First-principles data

Na2HgIn3 (space group No. 25) by r2SCAN => calculated SOC-corrected band gap 0.00 eV
LuPo (space group No. 225) by r2SCAN+rVV10 => calculated SOC-corrected band gap 0.00 eV
Bi2Cu2InO4S2 (space group No. 139) by r2SCAN+rVV10 => calculated SOC-corrected band gap 0.00 eV
ordered HfIn0.5Al0.5 (space group No. 123) by r2SCAN => calculated SOC-corrected band gap 0.00 eV
YbY2RhPd2Pb3 (space group No. 38) by r2SCAN => calculated SOC-corrected band gap 0.00 eV
Hf3Pt12Ga (space group No. 123) by r2SCAN => calculated SOC-corrected band gap 0.00 eV
BaPd2PtAs2 (space group No. 139) by HSE06 => calculated SOC-corrected band gap 0.00 eV
Pd4AuBi (space group No. 12) by r2SCAN => calculated SOC-corrected band gap 0.00 eV
Cu7HgTeI7 (space group No. 160) by HSE06 => calculated SOC-corrected band gap 0.98 eV
Cu0.25Ag0.75InSe2 (space group No. 122), disordered solid solution by HSE06 => calculated SOC-corrected band gap 0.82 eV, calculated band gap bowing parameter 0.15 eV
Sc2AuZn (space group No. 225) by r2SCAN => calculated SOC-corrected band gap 0.00 eV
Y2Cu2Te (space group No. 187) by r2SCAN => calculated SOC-corrected band gap 0.00 eV